DFT results

Sr₃Mn₂IrO₉ [P3̄m1] was studied in r2SCAN+U, where its conventional cell volume (Z = 1) equals 180.0 Å³ and its volume per atom equals 12.00 Å³. ZrCuSi2 [P4/nmm] was studied in r2SCAN meta-GGA, where its conventional cell volume (8 atoms) equals 123.8 Å³. Nb₅Ag [Cmmm] was studied in DFT-LDA, where its conventional cell volume (Z = 2) equals 204.5 Å³ and its volume per atom equals 17.04 Å³. TiTaAl₂ [Cmmm] was studied in r2SCAN meta-GGA, where its conventional cell volume equals 130.2 Å³ and its number of atoms in the cell equals 8. Within r2SCAN meta-GGA, La₂YAlO₆ [C2/m] is found to have a conventional cell volume (20 atoms) of 260.8 Å³. IrCu₄Ag [P3m1] was studied in MACE-MPA-0 (machine-learned potential), where its conventional cell volume equals 81.63 Å³ and its number of formula units Z equals 1. Within r2SCAN meta-GGA, Mg₃GaSn₂ [Cmmm] is found to have a conventional cell volume (Z = 2) of 262.3 Å³ and a volume per atom of 21.86 Å³. Within DFT (PBE), Tb6Mn23P [Fm-3m] is found to have a conventional cell volume (120 atoms) of 1874 Å³. Within HSE06 hybrid DFT, Ga₄NP₂As [Pm] is found to have a conventional cell volume (Z = 1) of 146.9 Å³. Within DFT (PBEsol), Sn₃Zn₃Se₅Te [P3m1] is found to have a conventional cell volume of 273.2 Å³ and a number of formula units Z of 1. Within DFT (PBE), Co₃NiTi₄ [Im3̄m] is found to have a conventional cell volume of 213.8 Å³ and a number of atoms in the cell of 16. Within CHGNet 0.3.0 (machine-learned potential), rock-salt AlN is found to have a conventional cell volume (Z = 4) of 67.17 Å³. Sr₂SbAs₃O₁₂ [P6₃/mcm] was studied in HSE06 hybrid DFT, where its conventional cell volume equals 930.2 Å³, its number of formula units Z equals 4 and its volume per atom equals 12.92 Å³. Ca₂Rh₂Al [Immm] was studied in r2SCAN meta-GGA, where its conventional cell volume equals 203.9 Å³ and its number of formula units Z equals 2. Within SCAN+rVV10, ScAl₂BN₄ [Pm] is found to have a conventional cell volume of 81.38 Å³ and a number of formula units Z of 1. Ca₂Ti₃O₈ [C2/m] was studied in HSE06 hybrid DFT, where its conventional cell volume (Z = 2) equals 318.6 Å³.